La2ScRhO6 in P21/c by DFT (r2SCAN) → root-mean-square displacement of La along one axis at 298 K 0.074 Å, root-mean-square displacement of Sc along one axis at 298 K 0.063 Å, root-mean-square displacement of Rh along one axis at 298 K 0.052 Å, root-mean-square displacement of O along one axis at 298 K 0.083 Å
rhombohedral PdMgO3 in R3c by DFT (r2SCAN) → root-mean-square displacement of Mg along one axis at 298 K 0.067 Å, root-mean-square displacement of Pd along one axis at 298 K 0.049 Å, root-mean-square displacement of O along one axis at 298 K 0.066 Å
CdCl2-type cadmium dibromide in R-3m by r2SCAN+rVV10 → root-mean-square displacement of Cd along one axis at 298 K 0.146 Å, root-mean-square displacement of Br along one axis at 298 K 0.137 Å
monoclinic AlFeCuO4 in P21 by r2SCAN+U → root-mean-square displacement of Cu along one axis at 298 K 0.071 Å, root-mean-square displacement of Fe along one axis at 298 K 0.066 Å, root-mean-square displacement of Al along one axis at 298 K 0.067 Å, root-mean-square displacement of O along one axis at 298 K 0.079 Å
monoclinic copper(II) aluminate in Cm by DFT (r2SCAN) → root-mean-square displacement of Cu along one axis at 298 K 0.076 Å, root-mean-square displacement of Al along one axis at 298 K 0.063 Å, root-mean-square displacement of O along one axis at 298 K 0.069 Å
hexagonal chromium diboride in P63/mmc by DFT (r2SCAN) → root-mean-square displacement of Cr along one axis at 298 K 0.046 Å, root-mean-square displacement of B along one axis at 298 K 0.058 Å
monoclinic HfMnSr2O6 in C2/m by r2SCAN+U → root-mean-square displacement of Sr along one axis at 298 K 0.081 Å, root-mean-square displacement of Mn along one axis at 298 K 0.050 Å, root-mean-square displacement of Hf along one axis at 298 K 0.052 Å, root-mean-square displacement of O along one axis at 298 K 0.089 Å
BaMnF5 in P212121 by r2SCAN+U → root-mean-square displacement of Ba along one axis at 298 K 0.105 Å, root-mean-square displacement of Mn along one axis at 298 K 0.094 Å, root-mean-square displacement of F along one axis at 298 K 0.128 Å
hexagonal MnHo6Te2 in P-62m by r2SCAN+rVV10 → root-mean-square displacement of Ho along one axis at 298 K 0.090 Å, root-mean-square displacement of Mn along one axis at 298 K 0.104 Å, root-mean-square displacement of Te along one axis at 298 K 0.089 Å
apatite-type barium arsenate chloride by DFT (r2SCAN) → root-mean-square displacement of Ba along one axis at 298 K 0.096 Å, root-mean-square displacement of As along one axis at 298 K 0.083 Å, root-mean-square displacement of O along one axis at 298 K 0.123 Å, root-mean-square displacement of Cl along one axis at 298 K 0.120 Å
trigonal Mg2CaBaGe2 in P-3m1 by DFT (r2SCAN) → root-mean-square displacement of Ba along one axis at 298 K 0.116 Å, root-mean-square displacement of Ca along one axis at 298 K 0.126 Å, root-mean-square displacement of Mg along one axis at 298 K 0.140 Å, root-mean-square displacement of Ge along one axis at 298 K 0.106 Å
rhombohedral WMg3O6 in R-3 by DFT (r2SCAN) → root-mean-square displacement of Mg along one axis at 298 K 0.078 Å, root-mean-square displacement of W along one axis at 298 K 0.061 Å, root-mean-square displacement of O along one axis at 298 K 0.079 Å
orthorhombic AgYBaTe3 in Cmcm by r2SCAN+rVV10 → root-mean-square displacement of Ag along one axis at 298 K 0.138 Å, root-mean-square displacement of Ba along one axis at 298 K 0.122 Å, root-mean-square displacement of Y along one axis at 298 K 0.105 Å, root-mean-square displacement of Te along one axis at 298 K 0.106 Å
orthorhombic FeCrP in Pnma by DFT (r2SCAN) → root-mean-square displacement of Cr along one axis at 298 K 0.061 Å, root-mean-square displacement of Fe along one axis at 298 K 0.051 Å, root-mean-square displacement of P along one axis at 298 K 0.055 Å
triclinic copper(II) orthoarsenate in P-1 by DFT (r2SCAN) → root-mean-square displacement of Cu along one axis at 298 K 0.095 Å, root-mean-square displacement of As along one axis at 298 K 0.074 Å, root-mean-square displacement of O along one axis at 298 K 0.097 Å
In2Si2O7 in C2/m by DFT (r2SCAN) → root-mean-square displacement of In along one axis at 298 K 0.065 Å, root-mean-square displacement of Si along one axis at 298 K 0.061 Å, root-mean-square displacement of O along one axis at 298 K 0.086 Å
tetragonal La2CaS2F4 in I4/mmm by DFT (r2SCAN) → root-mean-square displacement of Ca along one axis at 298 K 0.083 Å, root-mean-square displacement of La along one axis at 298 K 0.073 Å, root-mean-square displacement of S along one axis at 298 K 0.081 Å, root-mean-square displacement of F along one axis at 298 K 0.100 Å
hexagonal dipotassium diselenide in P-62m by r2SCAN+rVV10 → root-mean-square displacement of K along one axis at 298 K 0.155 Å, root-mean-square displacement of Se along one axis at 298 K 0.150 Å
L12 Zn3Mn by DFT (r2SCAN) → root-mean-square displacement of Mn along one axis at 298 K 0.079 Å, root-mean-square displacement of Zn along one axis at 298 K 0.086 Å
zinc monoxide by DFT (r2SCAN) → root-mean-square displacement of Zn along one axis at 298 K 0.087 Å, root-mean-square displacement of O along one axis at 298 K 0.084 Å
monoclinic strontium carbonate in P21/m by DFT (r2SCAN) → root-mean-square displacement of Sr along one axis at 298 K 0.092 Å, root-mean-square displacement of C along one axis at 298 K 0.092 Å, root-mean-square displacement of O along one axis at 298 K 0.120 Å
hexagonal BaInBO3F2 in P63/m by DFT (r2SCAN) → root-mean-square displacement of Ba along one axis at 298 K 0.103 Å, root-mean-square displacement of In along one axis at 298 K 0.090 Å, root-mean-square displacement of B along one axis at 298 K 0.091 Å, root-mean-square displacement of O along one axis at 298 K 0.105 Å, root-mean-square displacement of F along one axis at 298 K 0.133 Å
rhombohedral Cs2CdSe2O6 in R-3m by DFT (r2SCAN) → root-mean-square displacement of Cs along one axis at 298 K 0.132 Å, root-mean-square displacement of Cd along one axis at 298 K 0.104 Å, root-mean-square displacement of Se along one axis at 298 K 0.104 Å, root-mean-square displacement of O along one axis at 298 K 0.129 Å
orthorhombic BeSeO3·H2O in P212121 by DFT (r2SCAN) → root-mean-square displacement of Be along one axis at 298 K 0.100 Å, root-mean-square displacement of H along one axis at 298 K 0.160 Å, root-mean-square displacement of Se along one axis at 298 K 0.091 Å, root-mean-square displacement of O along one axis at 298 K 0.117 Å